Calculated properties

[optB88-vdW] Rb₂Sc₂Bi₂Te in I4/mmm, #139: DOS near E_F (about ±0.2 eV) = 0.323 states/eV per atom
[r2SCAN] CaCoRhSi₂ in I4̄m2, #119: mean atomic volume = 15.7 Å³/atom